{"formula": "PdSnS3", "sg": "C2/m", "xc": "r²SCAN+rVV10", "valence-band separation E_v1 − E_v2 [eV]": 0.24}
{"formula": "ordered In0.5Ga0.5AlO3", "sg": "C2/c", "xc": "r2SCAN meta-GGA", "valence-band separation E_v1 − E_v2 [eV]": 0.40}
{"formula": "Li6Si2O7", "sg": "P-42_1m", "xc": "r2SCAN meta-GGA", "valence-band separation E_v1 − E_v2 [eV]": 0.00}
{"formula": "CsTa(PO4)2", "sg": "C2/m", "xc": "r2SCAN meta-GGA", "valence-band separation E_v1 − E_v2 [eV]": 0.06}